Formula  Space group  System  Method  Sc solution energy E_sol [eV]  Heat of solution of scandium at its solubility limit [eV]  Lattice volume change per dissolved scandium atom [Å^3]
C40 TaSi2  P6422  dilute limit of Sc doping  r²SCAN  -1.10  0.64  4.0